{"compound": "trigonal Zn3Mg2Sc", "space_group": "P-3m1, No. 164", "method": "r2SCAN", "DOS(E_F) [per eV per atom]": 0.33}
{"compound": "trigonal Ga2Nb3TaC2", "space_group": "P3m1, No. 156", "method": "r2SCAN", "Drude plasma energy ħΩ_p [eV]": 4.60, "root-mean-square Fermi velocity [×10⁵ m/s]": 5.29, "electrical resistivity times electron MFP [×10⁻¹⁶ Ω m²]": 13.5, "ω_p,min [eV]": 2.75, "maximum plasma frequency [eV]": 5.29, "resistivity–mean free path product along the best axis [×10⁻¹⁶ Ω m²]": 10.6}